Compound; Symmetry; Method; Result
La₂Ni₃ZnSb₄; No. 115; PBEsol+DMFT; electronic specific heat coefficient 10.43 mJ/(mol K²)
ZrAgAl; P-6m2; r2SCAN; "ΔE_hull 47 meV atom⁻¹; cohesive energy per atom 4.37 eV atom⁻¹; D(E_F) 0.56 per eV per atom; unrenormalised electronic heat capacity coefficient 3.99 mJ/(mol K²); density ρ 6.72 g/cc"
CaNi₂Cu₃; No. 191; r2SCAN; "ΔE_hull 24 meV atom⁻¹; cohesive energy per atom 3.93 eV atom⁻¹; D(E_F) 0.45 per eV per atom; unrenormalised electronic heat capacity coefficient 6.36 mJ/(mol K²); density ρ 6.87 g/cc"
Cd₄TeSe₃; No. 25; r2SCAN+rVV10; "isochoric heat capacity C_V at T = 50 K 92.8 J/(mol K); isochoric heat capacity C_V at T = 100 K 152.8 J/(mol K); isochoric heat capacity C_V at T = 200 K 185.6 J/(mol K); isochoric heat capacity C_V at T = 298 K 192.8 J/(mol K); isochoric heat capacity C_V at T = 600 K 197.6 J/(mol K); isochoric heat capacity C_V at T = 1000 K 199.2 J/(mol K)"